Simulation summary

Crystal  Space group  Case  Method  Result
TiZnAl  P-6m2, #187  -  r²SCAN  wavelength of the reflectance dip 480 nm; reflectance at the dip minimum 38 %
Ag2InTeSe4  I-4m2, #119  -  r²SCAN  L* value 76; CIELAB a* -1; b* (CIELAB color) 2; C*ab 3
CaIrIn2Al2  Pmma, #51  -  r²SCAN  calculated fundamental gap including spin–orbit effects 0.00 eV
Ba2PdO3  Immm, #71  n-type conduction  HSE06 + spin-orbit coupling  peak relaxation-time-normalized power factor at room temperature 15 ×10¹⁰ W/(m K² s); peak relaxation-time-normalized power factor at 600 K 43 ×10¹⁰ W/(m K² s); peak relaxation-time-normalized power factor at 900 K 68 ×10¹⁰ W/(m K² s)